At the r²SCAN+rVV10 with HSE06 band edges level, H at an interstitial site in W3Se4S2 (P-6m2, #187) (growth conditions most conducive to defect formation) (remark: further charges may be stable; The perfect crystal gains by a distortion that a defect or a carrier set off in another calculation, so it is probably unstable at 0 K, and these numbers are for the undistorted form) shows a formation energy with Fermi level in mid gap of 2.09 eV.

At the r²SCAN with HSE06 band edges level, a substitutional Mg impurity at the Y site in alpha-Y2TiO5 (4c position, (x, y, z) = (0.12, 0.25, 0.22), growth chemical potentials minimizing the defect's E_form) shows a formation energy with Fermi level in mid gap of 0.99 eV.